First-principles data

formula	symmetry	method	remark	formation enthalpy [eV per atom]	measured
SrMgOTe	P3m1	r2SCAN	-	-2.1	-
Hf₂TiNi₂Pd₂As₄	Pm	r2SCAN	-	-0.8	-
K₂RaPtO₄	I4̄m2	r2SCAN	-	-1.6	-
C₂₆H₂₀N₆O₁₂	P1̄	r²SCAN+rVV10	-	-0.2	-
Zn₂WMoN₄	P6̄m2	r2SCAN	-	-0.4	-
MoNi₄	I4/m	HSE06	-	0.1	-
ZnNiMnTe₃	P2₁/m	r²SCAN+rVV10	-	-0.4	-
Ca3SiO	Imma	r2SCAN	-	-1.6	-
MnAs2O6	P-31m	RPA@r²SCAN	-	-1.7	-
enargite Cu₃AsS₄	-	HSE06	-	-0.3	formation enthalpy -179 kJ/mol (enargite, 298.15 K)
Ti2Rh	Fd-3m	LDA	-	-0.1	-
SrY₂F₈	P4/mmm	r2SCAN	-	-4.3	-
Y₄RhIr₃	P4/mmm	r2SCAN	-	-0.9	-
Sc₆Sn₂N	Fm3̄m	vdW-DF3-opt2	doubtful: it includes the strain energy of another functional's geometry	-0.9	-
Ga₂Hf₅N₃	R3̄m	r2SCAN	-	-1.3	-
HfCl₂I₂	P2/c	GAM	doubtful: it includes the strain energy of another functional's geometry	-1.3	-